DFT results

compound & space group & system & functional & result \\
\hline
monoclinic manganic oxide & C2/c & - & r2SCAN+U & electron effective mass at 17° from the normal to the bc plane 0.96 m₀; effective electron mass at 17° to the c direction 4.8 m₀; m$_{e}$*[010] 8.0 m₀ \\
LuFe$_4$P$_2$ & P4$_2$/mnm, #136 & double counting: fixed, bands: r2scan, kelvin: 600 & r2SCAN+DMFT at 600 K with a fixed double counting, paramagnetic & energy gap from paramagnetic DMFT 0.0 eV; DMFT long-time local moment along one axis in the paramagnetic state, maximum over sites 0.71 Bohr magnetons; largest equal-time local moment ⟨m_z²⟩^(1/2) from dynamical mean-field theory (DMFT) 1.91 Bohr magnetons \\
tetragonal MnTl$_{2}$SiSe$_{4}$ & I$\bar{4}$2m & - & HSE06 & reciprocal of the direction-averaged inverse hole effective mass 0.641 m₀; highest spin moment of any atom 4.560 Bohr magnetons \\
orthorhombic RuTi$_{3}$ & Immm & +1% biaxial strain parallel to (001) & r²SCAN & frequency of the lowest Γ-point optical mode (negative values denote imaginary frequencies) 171.2 cm-1 \\